Computed values

formula & space group & theory & remark & bulk over shear modulus & longitudinal sound speed [km/s] & transverse sound speed [km/s] & mean sound speed [km/s] & Debye temperature [K] & minimum lattice thermal conductivity [W/(m K)] \\
\hline
Pd$_{6}$AuZn$_{2}$ & No. 69 & r²SCAN & metallic, and in good metals electrons carry most of the heat & 3.75 & 4.35 & 1.93 & 2.18 & 264 & 0.76 \\
SrCa3Mg & Pm-3m & r²SCAN & metallic, and in good metals electrons carry most of the heat & 3.05 & 3.70 & 1.77 & 1.99 & 171 & 0.34 \\
La$_{3}$CrWO$_{6}$S$_{3}$ & No. 176 & r²SCAN & - & 1.85 & 5.37 & 3.01 & 3.35 & 402 & 1.0 \\
Pd$_{3}$Cu$_{2}$Au$_{3}$ & No. 71 & r²SCAN & metallic, and in good metals electrons carry most of the heat & 3.35 & 4.05 & 1.87 & 2.11 & 254 & 0.71 \\